## RbHfTiN3 (Cmcm)
r²SCAN results
energy above hull: 15 meV/atom
cohesive energy: 5.80 eV/atom
density: 6.83 g/cm³
formation energy with spin-orbit coupling: -1.442 eV/atom

## YMgAl (P-62m)
HSE06 with spin–orbit coupling results
undoped Seebeck coefficient with scattering by density of states (300 K): 5 μV/K
undoped Seebeck coefficient with scattering by density of states (600 K): 10 μV/K
undoped Seebeck coefficient with scattering by density of states (900 K): 7 μV/K

## LiPdIrF6 (P-31c)
r²SCAN results
volume: 12.0 Å³/atom

## Ni2RhB (Cmcm)
r²SCAN results
unscreened plasma energy of free electrons: 3.70 eV
least unscreened plasma energy over polarisations: 3.57 eV
lowest plasmon: 22.96 eV
plasmonic quality −ε1/ε2 at 633 nm: 0.57
sunlight absorbed by an opaque piece: 32 %
daylight through a 10 nm film: 23 %

## wurtzite ZnO (P63mc), N on O's site next to interstitial Li
HSE06 results
remark: shallow levels aren't counted
lowest stable charge: 0 e

## rhombohedral SmOF, O self-interstitial, optimal growth conditions for forming the defect
r²SCAN with HSE06 band edges results
formation energy with Fermi level at valence band top (charge +2): 0.57 eV
formation energy with Fermi level at valence band top (charge +1): 1.35 eV
formation energy with Fermi level at valence band top (charge 0): 2.31 eV
formation energy with Fermi level at valence band top (charge -1): 4.70 eV

## WMoSeS3(10-16) slab (P3m1)
r²SCAN+rVV10 results
remark: may be polar
surface energy: 1.31 J/m2

## VW14Mo (Cmmm)
r²SCAN results
mean interband ε2 from 800 to 2500 nm: 24

## Nd2Tc2O7 (Fd-3m)
r²SCAN results
vibrational free energy (50 K): 62 meV/atom
vibrational free energy (100 K): 61 meV/atom
vibrational free energy (200 K): 51 meV/atom
vibrational free energy (298 K): 34 meV/atom
vibrational free energy (600 K): -56 meV/atom
vibrational free energy (1000 K): -232 meV/atom

## Mg30CdZnO32 (P4/mmm)
Boltzmann equation in r²SCAN results
ratio of the best direction's lattice thermal conductivity to the worst's at 300 K by the Boltzmann equation in r2SCAN: 1.06
lattice thermal conductivity in its worst direction at 300 K by the Boltzmann equation in r2SCAN: 20.42 W/(m K)
mean width of the phonons, as a share of their frequency, at 300 K by the Boltzmann equation in r2SCAN: 0.94 %
mean lattice thermal conductivity in r2SCAN at 300 K: 21.2 W/(m K)

## MgGe2O5 (C2/c)
r²SCAN results
remark: has imaginary modes
most imaginary phonon frequency: -156 cm-1
highest phonon frequency: 911 cm-1
highest longitudinal phonon frequency at gamma: 908 cm-1

## PdO2 (P-3m1)
HSE06 results
electronic permittivity: 8.86
refractive index: 2.98
birefringence: 1.426
reflectance below the gap: 0.247
electronic polarisability: 5.76 Å³ per formula unit

## Ta2Ru6C (Fm-3m)
r²SCAN results
interband ε2 (3 eV): 37
interband ε2 (5 eV): 15

## BaPd (Pnma)
r²SCAN results
field gradient Vzz (Ba): -7.91 ×10²¹ V/m²
field gradient's asymmetry (Ba): 0.45
quadrupole coupling size (Ba): 45.2 MHz
highest NQR line (Ba): 23.3 MHz
field gradient Vzz (Pd): 7.19 ×10²¹ V/m²
field gradient's asymmetry (Pd): 0.47

## ε-Co (P4132), (110) biaxial strain, ε = -4.5%
PBEsol+DMFT results
largest lasting moment of a d shell in the paramagnet: 0.779 μB
largest instantaneous moment of a d shell: 1.613 μB
mass enhancement of the quasiparticles: 2.014

## Mg15Zr (P-6m2)
r²SCAN results
mean Bader basin volume (Mg): 18.4 Å³
mean Bader basin volume (Zr): 84.9 Å³

## MnFe5Al6(010) slab (Cmmm), film thickness 6.1 Å
HSEsol results
magnetic moment: 1.34 μB/atom

## Sc3TcGa2 (P-3m1)
r²SCAN results
shear modulus: 62 GPa
Young's modulus: 156 GPa

## FeF4 (P21/c)
r²SCAN+U+rVV10 results
bulk over shear modulus: 1.50
longitudinal sound speed: 3.91 km/s
transverse sound speed: 2.32 km/s
mean sound speed: 2.57 km/s
Debye temperature: 336 K
minimum lattice thermal conductivity: 0.92 W/(m K)

## Sc2Pt2Al3Ge (Cm)
r²SCAN results
volume: 17.1 Å³/atom

## La4Sb2AsP (P2/m)
r²SCAN+rVV10 results
formation energy: -1.65 eV/atom

## CsICl6 (C2/c)
HSE06 results
calculated band gap: 3.00 eV

## AuN2Se (P-1)
HSE06+D3(BJ) results
calculated band gap: 1.90 eV

## Rh3Zn4(3-2-12) slab (R-3)
r²SCAN results
surface energy: 1.76 J/m2